When B₂Se₂S (Cmcm) is calculated with vdW-DF3-opt2, the calculated excess of a free layer's least direct gap over its band gap is 0.00 eV, the depth of a free layer's highest filled level below the vacuum's is 6.15 eV, the step in the vacuum level across a free layer is 0.00 eV, the calculated excess of a free layer's band gap over the crystal's is 1.30 eV and the net moment of a free layer is 0 μB per nm².